DFT results

SevenNet-l3i5 (machine-learned potential) run on tetragonal Co4 Mo1 Ta5 in #123 finished: unit cell volume (10 atoms) = 149.5 Å³, volume per atom = 14.95 Å³
revPBE run on antifluorite Be2B in Fm-3m finished: unit cell volume = 97.20 Å³, number of formula units Z = 4
LDA run on tetragonal Ca5 Cu1 in #123 finished: unit cell volume (6 atoms) = 196.9 Å³
LDA run on CSe2 in R-3m finished: volume of the unit cell (hexagonal axes) = 229.0 Å³, number of formula units Z = 3, volume per atom = 25.44 Å³